DFT results

## HfSn2GeN4 (Cm), +3% uniaxial strain along [010]
r²SCAN results
strain energy per atom: 7.560 meV atom⁻¹
longitudinal stress in uniaxial tension (+) or compression (−): 5.183 GPa

## CoMoNb2 (P4/mmm), +2.4% uniaxial strain along [001]
SevenNet-l3i5 (machine-learned potential) results
strain energy per atom: 1.903 meV atom⁻¹
longitudinal stress in uniaxial tension (+) or compression (−): 1.528 GPa

## Al2BPAs2 (P3m1), +1% biaxial strain in the (0001) plane
MACE-MPA-0 (machine-learned potential) results
strain energy per atom: 1.534 meV atom⁻¹
direction-averaged in-plane stress σip (positive for tension): 1.262 GPa

## Cu2Sb-type AlMnGe, -1% uniaxial strain along [100]
PET-OMat-S (machine-learned potential) results
strain energy per atom: 0.512 meV atom⁻¹
longitudinal stress in uniaxial tension (+) or compression (−): -1.107 GPa

## NiO2F2 (P-1), -2.4% uniaxial strain along [010]
vdW-DF results
strain energy per atom: 1.456 meV atom⁻¹
longitudinal stress in uniaxial tension (+) or compression (−): -1.638 GPa

## GaAl2P2Sb (I-4m2), +2% biaxial strain in the (001) plane
MS2 results
strain energy per atom: 6.708 meV atom⁻¹
direction-averaged in-plane stress σip (positive for tension): 2.232 GPa

## 15R-ZnS (R3m), +1.6% biaxial strain in the (0001) plane, other dimensions held
PET-OMAD-S (machine-learned potential) results
strain energy per atom: 5.267 meV atom⁻¹
direction-averaged in-plane stress σip (positive for tension): 2.665 GPa

## Ti3V2Si4 (P21/c), +0.75% biaxial strain in the (001) plane
PET-OMat-S (machine-learned potential) results
strain energy per atom: 1.643 meV atom⁻¹
direction-averaged in-plane stress σip (positive for tension): 2.405 GPa

## TiMnF6 (P-1), -2% biaxial strain in the (010) plane
PET-OMat-S (machine-learned potential) results
strain energy per atom: 1.759 meV atom⁻¹
direction-averaged in-plane stress σip (positive for tension): -0.939 GPa

## L12 AgPt3, +2.4% biaxial strain in the (001) plane
r²SCAN results
remark: doubtful
strain energy per atom: 8.897 meV atom⁻¹

## ordered Ga0.5Al0.5N (P4/mmm), +3% uniaxial strain along [100]
r²SCAN results
strain energy per atom: 11.13 meV atom⁻¹
longitudinal stress in uniaxial tension (+) or compression (−): 13.01 GPa

## PbSnGe4S2Te4 (Cm), +1.5% biaxial strain in the (001) plane
PET-OMAD-S (machine-learned potential) results
strain energy per atom: 1.852 meV atom⁻¹
direction-averaged in-plane stress σip (positive for tension): 0.756 GPa

## Al2Ga2PAs3 (Fmm2), -1.5% biaxial strain in the (001) plane
r²SCAN results
strain energy per atom: 4.105 meV atom⁻¹
direction-averaged in-plane stress σip (positive for tension): -2.012 GPa

## Bi2Ba2O5 (Ima2), -3% biaxial strain in the (001) plane
PET-OMat-S (machine-learned potential) results
strain energy per atom: 14.34 meV atom⁻¹
direction-averaged in-plane stress σip (positive for tension): -3.763 GPa

## zinc-blende InSb (F-43m), +3% biaxial strain in the (111) plane
LDA results
strain energy per atom: 16.76 meV atom⁻¹
direction-averaged in-plane stress σip (positive for tension): 2.530 GPa

## ZnCd5SSe5 (R3), -1% biaxial strain in the (0001) plane
r²SCAN results
strain energy per atom: 1.555 meV atom⁻¹
direction-averaged in-plane stress σip (positive for tension): -0.927 GPa

## Ni7Co2Fe3 (C2), -2% biaxial strain in the (001) plane
MEAM (force field) results
strain energy per atom: 11.64 meV atom⁻¹
direction-averaged in-plane stress σip (positive for tension): -8.730 GPa

## Mg2Si (Fm-3m), +2% uniaxial strain along [111]
WC results
strain energy per atom: 2.662 meV atom⁻¹
longitudinal stress in uniaxial tension (+) or compression (−): 2.002 GPa

## Ba6MoWO12 (R-3), +2% biaxial strain in the (10-10) plane, other dimensions held
PBEsol results
remark: doubtful: two programs disagree under PBEsol
strain energy per atom: 7.611 meV atom⁻¹

## SnPb2SSe2 (P-3m1), -2% biaxial strain in the (10-10) plane
r²SCAN results
strain energy per atom: 6.411 meV atom⁻¹
direction-averaged in-plane stress σip (positive for tension): -1.877 GPa

## InS (Pnnm), +0.5% biaxial strain in the (100) plane
PET-OMat-S (machine-learned potential) results
strain energy per atom: 0.226 meV atom⁻¹
direction-averaged in-plane stress σip (positive for tension): 0.222 GPa

## KRb2TeH (P4/mmm), +2% uniaxial strain along [100]
r²SCAN results
strain energy per atom: 1.309 meV atom⁻¹
longitudinal stress in uniaxial tension (+) or compression (−): 0.615 GPa

## AgCuHgGeSe4 (I-4), +1% biaxial strain in the (100) plane
r²SCAN results
strain energy per atom: 0.788 meV atom⁻¹
direction-averaged in-plane stress σip (positive for tension): 0.518 GPa

## AuAgLa2O4 (P-1), +2% uniaxial strain along [010]
PET-MAD-S 1.6 (machine-learned potential) results
strain energy per atom: 1.641 meV atom⁻¹
longitudinal stress in uniaxial tension (+) or compression (−): 1.458 GPa

## Al3Ga4P3Sb4 (R3m), +2.25% shear strain between [0001] and [1-100]
SevenNet-l3i5 (machine-learned potential) results
strain energy per atom: 1.000 meV atom⁻¹
shear stress component: 0.554 GPa

## Sn2Ru (I4/mcm), -2% biaxial strain in the (110) plane
PET-OMAD-S (machine-learned potential) results
strain energy per atom: 11.45 meV atom⁻¹
direction-averaged in-plane stress σip (positive for tension): -4.999 GPa

## Sn2Au2Ag2SrBaSe8 (P2), +2% biaxial strain in the (001) plane, other dimensions held
PBEsol results
strain energy per atom: 5.029 meV atom⁻¹
direction-averaged in-plane stress σip (positive for tension): 1.490 GPa

## Hf2GeN (P63/mmc), +1.2% biaxial strain in the (0001) plane
SevenNet-l3i5 (machine-learned potential) results
strain energy per atom: 2.908 meV atom⁻¹
direction-averaged in-plane stress σip (positive for tension): 2.536 GPa

## scheelite-type VLuO4 (I41/a), +1% biaxial strain in the (110) plane
PBEsol results
strain energy per atom: 1.581 meV atom⁻¹
direction-averaged in-plane stress σip (positive for tension): 2.272 GPa

## ordered Zr0.75Ti0.25O2 (P-43m), -1.6% biaxial strain in the (001) plane
SevenNet-l3i5 (machine-learned potential) results
strain energy per atom: 6.403 meV atom⁻¹
direction-averaged in-plane stress σip (positive for tension): -5.741 GPa

## dolomite MgCaC2O6 (R-3), +1.5% uniaxial strain along [0001], other dimensions held
PBEsol results
strain energy per atom: 0.540 meV atom⁻¹
longitudinal stress in uniaxial tension (+) or compression (−): 1.614 GPa

## SnPd (Pnma), -0.75% uniaxial strain along [100]
PET-MAD-S 1.6 (machine-learned potential) results
strain energy per atom: 0.194 meV atom⁻¹
longitudinal stress in uniaxial tension (+) or compression (−): -0.419 GPa